Simulation summary

Crystal & Symmetry & Theory & Result \\
\hline
cubic MnAuIn & F$\bar{4}$3m & DFT-r2SCAN & volume of the conventional unit cell (12 atoms) 256.0 Å³ \\
hexagonal YCl & P6$_{3}$mc & r2SCAN+D3(BJ) & volume of the conventional unit cell (Z = 2) 103.5 Å³ \\
tetragonal Ba$_{2}$CrSi$_{2}$O$_{8}$ & P4bm & DFT-PBE & volume of the conventional unit cell 389.1 Å³; number of atoms in the cell 26; volume per atom 14.96 Å³ \\
Bi2InSbTe6 & Cm & PBE+D3(BJ) & volume of the conventional unit cell (Z = 2) 644.0 Å³ \\